Computed values

r2SCAN+rVV10 gives tetragonal Cs5CuPoO2 [#123] a unit-cell volume (Z = 1) of 335.4 Å³ and a volume per atom of 37.27 Å³.
r²SCAN gives NaAuBr2 [R-3m] a volume of the conventional unit cell (hexagonal axes, 12 atoms) of 302.1 Å³.
GGA-PBEsol predicts that hexagonal YPt3Be2 [#191] has a unit cell volume (6 atoms) of 87.90 Å³ and a volume per atom of 14.65 Å³.
DFT-LDA gives HfRu2B2 [I4/mmm] a unit cell volume (Z = 2) of 116.2 Å³.
PET-MAD-S 1.6 (machine-learned potential) gives rhombohedral Pb4ZnS2Te3 [#160] a unit cell volume (hexagonal axes) of 1131 Å³ and a number of formula units Z of 3.
DFT-LDA predicts that rhombohedral RuIr3GeSi3 [#146] has a unit-cell volume (hexagonal axes) of 318.6 Å³ and a number of atoms in the cell of 24.
PET-OMAD-S (machine-learned potential) gives tetragonal BeTlAlSe4 [#82] a volume of the conventional unit cell (14 atoms) of 338.2 Å³.
PET-OMat-S (machine-learned potential) gives Cu3Se2 [P-421m] a volume of the unit cell (10 atoms) of 176.6 Å³.
DFT-LDA gives tetragonal YScN2 [#123] a cell volume of 49.82 Å³ and a number of formula units Z of 1.
r²SCAN gives orthorhombic Fe7Ge4 [#63] a cell volume V (44 atoms) of 566.7 Å³.
r²SCAN gives ZrPtBe [Pnma] a conventional cell volume of 181.3 Å³, a number of atoms in the cell of 12 and a volume per atom of 15.11 Å³.
OFR2 gives SrYAl4 [I-4m2] a volume of the conventional unit cell (Z = 2) of 292.4 Å³.
r2SCAN+rVV10 gives Zn5In4As4Te5 [Cmc21] a cell volume (Z = 4) of 2025 Å³ and a volume per atom of 28.12 Å³.
r2SCAN+rVV10 gives Ba2AsS3Br [Pnma] a volume of the unit cell of 798.8 Å³ and a number of formula units Z of 4.
GGA-PBEsol predicts that LiMgIr8Zn2Ga4 [I4/mmm] has a unit cell volume (Z = 2) of 432.5 Å³ and a volume per atom of 13.52 Å³.
DFT-LDA predicts that orthorhombic KNa5As2 [#71] has a unit cell volume of 458.6 Å³ and a number of formula units Z of 2.
GGA-PBEsol gives Cu2AlInW4O16 [C2] a volume of the conventional unit cell of 526.2 Å³, a number of atoms in the cell of 48 and a volume per atom of 10.96 Å³.
r²SCAN predicts that Ce2Ni7-type Y2Ni7 has a unit cell volume of 497.5 Å³ and a number of formula units Z of 4.
HSE gives monoclinic Y3InSb4O16 [#13] a cell volume V (Z = 2) of 601.4 Å³ and a volume per atom of 12.53 Å³.
HSEsol gives tetragonal SrCu2O2 [#141] a unit-cell volume (Z = 4) of 284.4 Å³.
MS1 gives HfNb2N [P4/nmm] a cell volume V of 119.3 Å³, a number of formula units Z of 2 and a volume per atom of 14.91 Å³.
PET-OMat-S (machine-learned potential) predicts that monoclinic Fe2CoPd3 [#10] has a unit cell volume of 81.91 Å³, a number of atoms in the cell of 6 and a volume per atom of 13.65 Å³.
r²SCAN predicts that orthorhombic silver aluminate has a unit cell volume of 203.7 Å³ and a number of formula units Z of 4.
PET-MAD-S 1.6 (machine-learned potential) gives tetragonal Pt4Pd5 [#139] a volume of the conventional unit cell of 275.4 Å³, a number of formula units Z of 2 and a volume per atom of 15.30 Å³.
GGA-PBEsol predicts that rhombohedral NiAgCu4 [#166] has a volume of the conventional unit cell (hexagonal axes, 18 atoms) of 260.6 Å³.
r2SCAN+U gives triclinic Tl2Fe2HfMo6O24 [#2] a cell volume V of 581.7 Å³, a number of formula units Z of 1 and a volume per atom of 16.62 Å³.
BEEF-vdW gives HfZr2Pt3Zn3 [Amm2] a conventional cell volume of 320.0 Å³ and a number of atoms in the cell of 18.
r2SCAN+rVV10 predicts that rhombohedral LaAuGe2 [#166] has a cell volume V (hexagonal axes, Z = 3) of 260.0 Å³ and a volume per atom of 21.67 Å³.
PET-MAD-S 1.6 (machine-learned potential) predicts that triclinic CuAg3Hg2Si2S8 [#1] has a cell volume (Z = 1) of 345.3 Å³.
GGA-PBE gives GeSi2O6 [C222] a unit cell volume of 268.4 Å³ and a number of atoms in the cell of 18.
PET-OMat-S (machine-learned potential) gives monoclinic Y6C2N [#12] a volume of the conventional unit cell of 399.4 Å³, a number of atoms in the cell of 18 and a volume per atom of 22.19 Å³.
GGA-PBE predicts that NiO [R-3m] has a cell volume V (hexagonal axes, 6 atoms) of 55.33 Å³.